Q: What does DFT (r2SCAN) give for AlP (space group Pm-3n)?
A: The unit cell volume (Z = 6) is 303.7 Å³.

Task: estimate the DFT-PBEsol result for Ba1 Ge2 Pd1 Ru1 (space group No. 119).
Answer: unit-cell volume (10 atoms) 207.5 Å³

Task: estimate the r²SCAN+rVV10 result for Na3 Nb1 O5 Sr1 (space group No. 12).
Answer: unit-cell volume 561.6 Å³, number of formula units Z 4 and volume per atom 14.04 Å³

Task: estimate the revPBE result for Mg1 O2 Zn1 (space group No. 156).
Answer: unit cell volume (4 atoms) 50.30 Å³

Task: estimate the optB88-vdW result for Cd2 S1 Se1 (space group No. 156).
Answer: unit cell volume 221.1 Å³ and number of formula units Z 2

Task: estimate the DFT (r2SCAN) result for Y3GaTe2 (space group C2/m).
Answer: unit cell volume (Z = 4) 686.9 Å³ and volume per atom 28.62 Å³

Q: What does DFT (r2SCAN) give for Ni1 Pt1 Zr2 (space group No. 26)?
A: The volume of the unit cell is 143.7 Å³, the number of atoms in the cell is 8 and the volume per atom is 17.96 Å³.

Task: estimate the HSEsol result for Co4PtNi (space group P-6m2).
Answer: conventional cell volume (6 atoms) 73.02 Å³

Task: estimate the r²SCAN+U result for Fe1 Mg1 O4 Rh1 (space group No. 74).
Answer: unit-cell volume 299.0 Å³, number of formula units Z 4 and volume per atom 10.68 Å³

Q: What does r²SCAN+U give for Cu1 Mn1 Ni3 O5 (space group No. 8)?
A: The unit cell volume is 193.0 Å³ and the number of formula units Z is 2.

Q: What does Stillinger-Weber (force field) give for Cd3 Se4 Zn1 (space group No. 8)?
A: The unit cell volume is 422.1 Å³ and the number of formula units Z is 2.

Task: estimate the DFT (r2SCAN) result for L10 NiFe (space group No. 123).
Answer: cell volume V 22.31 Å³, number of atoms in the cell 2 and volume per atom 11.15 Å³

Q: What does DFT-PBEsol give for K2 O4 U1 (space group No. 139)?
A: The conventional cell volume (Z = 2) is 245.6 Å³.

Q: What does DFT-PBEsol give for Mg3Zn2CdO6 (space group Pm)?
A: The volume of the unit cell is 150.2 Å³, the number of formula units Z is 1 and the volume per atom is 12.51 Å³.

Task: estimate the DFT (r2SCAN) result for Ag2 Au4 In1 (space group No. 139).
Answer: volume of the unit cell 268.2 Å³ and number of atoms in the cell 14

Q: What does hybrid DFT (HSE06) give for Ag1 Mg1 Pt4 (space group No. 216)?
A: The unit cell volume (24 atoms) is 409.6 Å³.

Task: estimate the r²SCAN+D3(BJ) result for spinel CdGa<sub>2</sub>O<sub>4</sub>.
Answer: volume of the unit cell 633.8 Å³ and number of formula units Z 8

Q: What does r²SCAN+D4 give for Se3 Ti1 (space group No. 11)?
A: The unit cell volume is 175.6 Å³, the number of formula units Z is 2 and the volume per atom is 21.95 Å³.

Task: estimate the mBEEF result for Co1 Ni1 Pt1 Si3 (space group No. 25).
Answer: unit cell volume (6 atoms) 79.06 Å³ and volume per atom 13.18 Å³

Q: What does PET-MAD-S 1.6+D3(BJ) (machine-learned potential) give for In1 N4 Sc1 Y2 (space group No. 160)?
A: The volume of the conventional unit cell (hexagonal axes) is 315.3 Å³ and the number of formula units Z is 3.

Task: estimate the DFT-PBEsol result for Cu3 Ge1 Mg2 (space group No. 166).
Answer: unit cell volume (hexagonal axes, Z = 3) 259.4 Å³

Task: estimate the DFT (r2SCAN) result for B3 N4 Sb1 (space group No. 8).
Answer: volume of the unit cell (16 atoms) 158.8 Å³ and volume per atom 9.927 Å³

Task: estimate the vdW-DF2 result for Li2 S1 Se2 Si1 (space group No. 36).
Answer: unit cell volume 552.0 Å³, number of atoms in the cell 24 and volume per atom 23.00 Å³

Q: What does PBE+U give for Li1 Mn1 Na1 O3 (space group No. 43)?
A: The unit cell volume (Z = 16) is 944.6 Å³.

Task: estimate the DFT (r2SCAN) result for Au1 Ba2 Pt1 (space group No. 11).
Answer: unit-cell volume 252.1 Å³ and number of formula units Z 2

Q: What does DFT (LDA) give for Nb4Ni3 (space group P6/mmm)?
A: The volume of the conventional unit cell (7 atoms) is 97.97 Å³.

Task: estimate the DFT (r2SCAN) result for Co1 Ge1 La3 (space group No. 11).
Answer: unit cell volume 269.9 Å³ and number of atoms in the cell 10

Task: estimate the PET-MAD-S 1.6 (machine-learned potential) result for Mg5BeSSe5 (space group R3).
Answer: cell volume (hexagonal axes) 865.9 Å³ and number of formula units Z 3

Q: What does DFT-PBEsol give for Ca1 O4 Zn3 (space group No. 160)?
A: The conventional cell volume (hexagonal axes) is 311.4 Å³ and the number of atoms in the cell is 24.

Q: What does DFT-PBEsol give for Cu1 Ga3 Ge6 Lu6 Ni2 Y6 (space group No. 11)?
A: The conventional cell volume (48 atoms) is 1018 Å³.

Q: What does r²SCAN+rVV10 give for Pt1 Re1 Sc2 (space group No. 225)?
A: The unit-cell volume (16 atoms) is 270.1 Å³.

Q: What does DFT (r2SCAN) give for Lu4 N17 Na2 P1 Si8 (space group No. 8)?
A: The cell volume V (64 atoms) is 747.5 Å³ and the volume per atom is 11.68 Å³.